r²SCAN run on Au3GaNa4 in No. 140 finished: net magnetic moment μ = 0.00 Bohr magnetons per atom
r²SCAN run on Ta2Nb4SnC2P3 in P-6m2 finished: net magnetic moment μ = 0.00 Bohr magnetons per atom
HSE06 run on Cl4Fr2I2Mn in No. 139, -0.5% biaxial strain in the (001) plane finished: net magnetic moment μ = 0.33 Bohr magnetons per atom
HSE06 run on Co4NiPdY6 in No. 139, -2.4% uniaxial strain along [100] finished: net magnetic moment μ = 0.19 Bohr magnetons per atom